| compound | space group | method | remark | result |
|---|---|---|---|---|
| CaAgTe2 | P4/mmm | vdW-DF-cx | - | unit cell volume 113.4 Å³; number of formula units Z 1; volume per atom 28.35 Å³ |
| LaZrPN4 | P21/m | DFT-r2SCAN | - | unit cell volume 183.5 Å³; number of atoms in the cell 14; volume per atom 13.11 Å³ |
| Ni2MnIn | Fm-3m | DFT-PBE | - | unit cell volume (Z = 4) 222.6 Å³; volume per atom 13.91 Å³ |
| cesium hexabromopalladate(IV) | P-3m1 | HSEsol | - | unit cell volume (Z = 1) 312.3 Å³; volume per atom 34.70 Å³ |
| CaAuGe | P-62m | DFT-r2SCAN | - | unit cell volume 188.0 Å³; number of formula units Z 3; volume per atom 20.89 Å³ |
| Ga2TeS | R-3m | PET-OMat-S (machine-learned potential) | - | unit cell volume (hexagonal axes) 267.1 Å³; number of atoms in the cell 12 |
| PtAg | P-6m2 | DFT-r2SCAN | - | unit cell volume 32.12 Å³; number of atoms in the cell 2 |
| CdZn3 | Pmm2 | DFT-PBEsol | doubtful: it relaxed to a cell whose proportions differ from the given one's by over 8% | unit cell volume 61.21 Å³; number of atoms in the cell 4 |
| YGa2Si2 | P-3m1 | r2SCAN+rVV10 | - | unit cell volume 99.45 Å³; number of atoms in the cell 5 |
| HgCdSeTe | R3m | PET-OMat-S (machine-learned potential) | - | unit cell volume (hexagonal axes) 402.6 Å³; number of formula units Z 3 |
| IrPt4 | I4/m | vdW-DF2 | - | unit cell volume 170.3 Å³; number of formula units Z 2 |
| Cu2Si | C2/m | DFT-r2SCAN | - | unit cell volume (12 atoms) 146.5 Å³ |
| BaPbO2 | Pmc21 | HSE06+D3 | - | unit cell volume 157.1 Å³; number of atoms in the cell 8 |
| K2HfTaO6 | Fm-3m | SCAN+rVV10 | - | unit cell volume (40 atoms) 530.2 Å³; volume per atom 13.26 Å³ |
| BiCu2O4 | C2/c | r2SCAN+U | - | unit cell volume (28 atoms) 324.5 Å³; volume per atom 11.59 Å³ |
| SrLa2Cu6 | P6/mmm | PET-OMAD-S (machine-learned potential) | doubtful: it relaxed to a cell whose proportions differ from the given one's by over 8% | unit cell volume 179.2 Å³; number of formula units Z 1 |
| CoCu | Pm-3m | DFT-HSE06 | - | unit cell volume 25.18 Å³; number of formula units Z 1 |
| SrCaO6 | C2 | DFT-r2SCAN | - | unit cell volume 211.9 Å³; number of atoms in the cell 16 |
| Ca2CdSe3 | Cc | r2SCAN+rVV10 | - | unit cell volume (24 atoms) 781.7 Å³ |
| Ga4SbBi3 | R3m | PET-MAD-S 1.6 (machine-learned potential) | - | unit cell volume (hexagonal axes, Z = 3) 751.5 Å³ |
| CsTiAt3 | P63/mmc | r2SCAN+rVV10 | - | unit cell volume (Z = 2) 419.6 Å³; volume per atom 41.96 Å³ |
| SnPb2CGe2 | P3m1 | rev-vdW-DF2 | - | unit cell volume (Z = 1) 152.8 Å³ |
| fluorite-type PtAl2 | Fm-3m | DFT-r2SCAN | - | unit cell volume 205.3 Å³; number of atoms in the cell 12 |
| WGeSi2O8 | Pmmm | DFT-PBEsol | - | unit cell volume (Z = 1) 111.1 Å³; volume per atom 9.262 Å³ |
| TaPt3 | Pm-3m | MACE-MPA-0 (machine-learned potential) | - | unit cell volume (Z = 1) 63.45 Å³ |
| Al2WO6 | P-31m | r2SCAN+U | - | unit cell volume (Z = 1) 83.70 Å³ |
| Ta2Cr2MoFe | C2/m | DFT-r2SCAN | doubtful | unit cell volume (Z = 2) 173.8 Å³ |
| CuAsF5 | C2/c | r2SCAN+rVV10 | - | unit cell volume (Z = 4) 365.1 Å³ |
| Ti4InGeC2 | P-6m2 | DFT-r2SCAN | - | unit cell volume (Z = 1) 113.2 Å³ |
| L12 AlFe3 | - | MEAM (force field) | - | unit cell volume 49.14 Å³; number of atoms in the cell 4; volume per atom 12.29 Å³ |
| MgYRh2Sn2 | P-3m1 | DFT-PBEsol | - | unit cell volume (6 atoms) 117.2 Å³; volume per atom 19.53 Å³ |
| rubidium hexafluorobismuthate | R-3 | SevenNet-l3i5 (machine-learned potential) | - | unit cell volume (hexagonal axes, 24 atoms) 450.2 Å³; volume per atom 18.76 Å³ |